Calculated properties

Zr3TaC2N2 (space group R-3m, rhombohedral) by r2SCAN meta-GGA → mean atomic volume 12.0 Å3/atom
ordered Mo0.25W0.75O3 (space group Pm, monoclinic), biaxially strained by +1.6% in the (001) plane by r2SCAN meta-GGA → softest optical mode frequency at q = 0 (negative if unstable) -212.4 cm⁻¹
BaLaTe4 (space group C2/m, monoclinic) by r2SCAN+rVV10 (remark: metallic, and in good metals electrons carry most of the heat) → Pugh's ratio B/G 1.99, speed of sound (longitudinal) 3.20 km/s, v_t 1.76 km/s, Debye sound velocity v_D 1.96 km/s, Debye temperature θ_D 177 K, κ_L,min 0.34 W m-1 K-1
ScRhTe (space group F-43m, cubic) by HSE06 hybrid DFT → calculated bandgap energy 1.05 eV
AgNi(CO3)2 (space group C2/c, monoclinic) by r2SCAN+U shifted to the HSE06 gap → n (λ = 589 nm, E at 16° to c) 1.63, real part of the refractive index at 589 nm with the electric field 32° off the a axis 2.51, index of refraction along b at a wavelength of 589 nm 2.67
cubic strontium nickel tungstate by r2SCAN+U and HSE06 (remark: has imaginary modes) → high-frequency dielectric constant 4.35, refr. index 2.09, birefringence δ 0.000, reflectance R (hν < E_g) 0.124, electronic polarizability volume 15.5 Å³ per formula unit, max. polar LO freq. 787 cm⁻¹
NdMg2Cu9 (space group P63/mmc, hexagonal) by r2SCAN meta-GGA → reflectance at a wavelength of 450 nm 59 %, reflectance at a wavelength of 550 nm 64 %, reflectance at a wavelength of 633 nm 76 %, reflectance at a wavelength of 650 nm 77 %
K2AuAsS4 (space group P21/m) by r2SCAN+rVV10 shifted to the HSE06 gap → real part of the refractive index at 589 nm with the electric field 13° off the a axis 2.20, n (λ = 589 nm, E at 15° to c) 2.39, index of refraction along b at a wavelength of 589 nm 2.70
BaAu2 (space group P6/mmm), dilute Cu solute by r2SCAN meta-GGA (remark: it replaces Au) → solution energy at the solubility limit 0.12 eV, ΔV -6.8 Å³ per solute atom
δ-germanium disulphide by r2SCAN+rVV10 → electron effective mass 0.77 m_e
KSe3 (space group C2, monoclinic) by r2SCAN+rVV10 → bulk modulus K 14 GPa
Lu3C (space group Immm, orthorhombic), in the unit cell of Y3C by GGA-PBEsol → softest optical mode frequency at q = 0 (negative if unstable) 84.73 cm⁻¹
Sr2PtGe2 (space group C2/m, monoclinic) by r2SCAN meta-GGA → unscreened intraband plasma energy 2.61 eV, smallest principal value of unscreened ħω_p 1.05 eV, lowest volume plasmon energy E_p 12.59 eV, solar absorptance of an opaque sample 52 %, visible light transmission (VLT) through a 10 nm film 36 %, energy width ΔE of the hyperbolic window 0.35 eV
Sr2Pd3O8 (space group C2/m) by r2SCAN meta-GGA → m_e* (DOS) 4.4 m_e, N_c at room temperature 2.3e+20 cm⁻³, energy offset of the second conduction band from the first 0.22 eV, m_h* 4.0 m_e, effective hole mass for density of states calculations 5.2 m_e, effective density of states in the valence band at room temperature 2.9e+20 cm⁻³
PbZr0.25Hf0.75O3–Sr0.5Pb0.5SnO3 heterointerface on a (001) PbZr0.5Hf0.5O3 substrate by a dielectric-dependent hybrid+SOC (remark: this method failed a lab check: barrier for electrons) → barrier height for electrons going from PbZr0.25Hf0.75O3 to Sr0.5Pb0.5SnO3 -0.672 eV
SrCaTi2O6 (space group Imm2) by MACE-MPA-0 (machine-learned potential) (remark: without LO-TO splitting) → highest Γ-point phonon frequency 802 cm⁻¹
BaTa6O16 (space group Amm2) by HSE06 hybrid DFT → net spin moment 0.00 μ_B/atom
Au2Zn2Sn (space group I4/mmm, tetragonal) by r2SCAN meta-GGA → elastic modulus c11 97.3 GPa, elastic modulus c12 91.9 GPa, elastic modulus c13 74.5 GPa, elastic modulus c33 190 GPa, elastic modulus c44 25.1 GPa, elastic modulus c66 27.6 GPa
LiCaBi (space group Pnma) by HSE06 hybrid DFT → formation energy per atom -0.93 eV/atom
AgAlSnSe4 (space group I-4, tetragonal) by r2SCAN and r2SCAN+rVV10 → low-frequency dielectric constant 9.7
Mg(ClO4)2·2H2O (space group C2/m, monoclinic) by r2SCAN+rVV10 shifted to the HSE06 gap → real part of the refractive index at 589 nm with the electric field 41° off the a axis 1.56, index of refraction along b at a wavelength of 589 nm 1.57, n (λ = 589 nm, E at 23° to c) 1.58
Ta5Fe (space group C2/m, monoclinic) by r2SCAN meta-GGA → d ln μ/d ln V of the magnetic moment μ 3.97, inverse volume compressibility 192 GPa
orthorhombic PdSi(111) grown on orthorhombic TiSi(001) by r2SCAN+rVV10 → work of separation 2.85 J/m², shortest distance across the interface 2.34 Å, contact potential difference Φ(PdSi) − Φ(TiSi) 0.680 eV
CuAu-type In0.5Ga0.5As by r2SCAN and r2SCAN+rVV10 → low-frequency dielectric constant 15.1